DFT results

(Ga0.875Ag0.125)2O3 (C2/m, No. 12), configurationally random alloy by r²SCAN => mean nearest neighbour distances (Ga–O) 1.95 Å, mean nearest neighbour distances (Ag–O) 2.10 Å
TiVZn4 (P4/mmm) by r²SCAN => nearest neighbours (Zn–Zn) 2.65 Å, nearest neighbours (V–Zn) 2.69 Å, nearest neighbours (Ti–Ti) 2.75 Å
LaZr2Rh2 (I4/mmm, No. 139) by r²SCAN => unscreened plasma energy of free electrons 3.47 eV, least unscreened plasma energy over polarisations 2.79 eV, lowest plasmon 12.25 eV, sunlight absorbed by an opaque piece 45 %, daylight through a 10 nm film 25 %, width of hyperbolic range 0.00 eV
SrRhGa11 (C2/m, No. 12) by r²SCAN => states at the Fermi level per eV per atom of its element (Sr 4d) 0.26, states at the Fermi level per eV per atom of its element (Rh 4d) 0.43, states at the Fermi level per eV per atom of its element (Ga 4s) 0.086, states at the Fermi level per eV per atom of its element (Ga 4p) 0.23
PbHgPuBr6 (P312, No. 149) by r2SCAN+rVV10 => energy above hull 144 meV/atom, cohesive energy 3.00 eV/atom, density 5.92 g/cm³, formation energy with spin-orbit coupling -1.129 eV/atom
PdIn2 (Fddd) by r²SCAN => states at the Fermi level per eV per atom of its element (Pd 4d) 0.17, states at the Fermi level per eV per atom of its element (In 5s) 0.082, states at the Fermi level per eV per atom of its element (In 5p) 0.28
YbPdGa (Pnma), (101) surface, ending in PdGa over Ga by r²SCAN => outer atoms move out from slab middle (Pd) -0.21 Å, outer atoms move out from slab middle (Ga) -0.20 Å
Ba2TeSe2 (I4/mmm, No. 139) by r2SCAN+rVV10 => volume 34.1 Å³/atom
Ca4Mn3TiO10 (P1, No. 1) by HSE => sizes of the largest moments within atomic spheres (Mn) 3.92 μB
OsSi2 (C2/m, No. 12), p-type carriers by r2SCAN + spin-orbit coupling (remark: The undoped crystal's own electrons and holes change the coefficient by 10 μV/K or more up to 10²⁰ per cm³ at 300 K, up to 10²⁰ at 600 K and up to 10²¹ at 900 K, and the second set's often at heavier doping and lower temperature too. Those values hang on the overlap, and on giving electrons and holes the same relaxation time. HSE06 gives these bands a gap of 0.24 eV) => Seebeck coefficient at 300 K (doping 1e+18 per cm³) 42 μV/K, Seebeck coefficient at 300 K (doping 1e+19 per cm³) 43 μV/K, Seebeck coefficient at 300 K (doping 1e+20 per cm³) 53 μV/K, Seebeck coefficient at 300 K (doping 1e+21 per cm³) 40 μV/K
Y2NiMnO6 (C2/m, No. 12) by r2SCAN+U => elastic constant (C44) 76.3 GPa, elastic constant (C55) 88.2 GPa, elastic constant (C66) 25.7 GPa, elastic constant (C15) -15.8 GPa, elastic constant (C25) -25.8 GPa, elastic constant (C35) -40.9 GPa
HgCd2Te3 (Cc, No. 9) by r2SCAN shifted to the HSE06 gap + spin-orbit coupling => calculated onset above band gap 0.00 eV, onset of direct absorption at 10 per μm 1.91 eV, direct absorption at 589 nm 5.6 per μm, efficiency of an ideal solar cell 0.5 μm thick by direct absorption 20.8 %
AuF4 (Fdd2), at 300 K by r²SCAN => frequency below which heat is carried (50%) 31 cm-1, frequency below which heat is carried (90%) 95 cm-1
BaSrHfS4 (P2_1/m, No. 11) by HSE => calculated band gap 3.44 eV
amorphous ZrO2–largely disordered Cd interface, with 4.5 O/nm² at the interface by r²SCAN (remark: a learned potential made the glass; this method failed its lab check) => effective work function 4.668 eV
YRhBN (P4/nmm) by r²SCAN => bulk modulus 202 GPa